Computed values

Ca4Ni3Ga [Pmm2] by r2SCAN -> states at the Fermi level 0.60 per eV per atom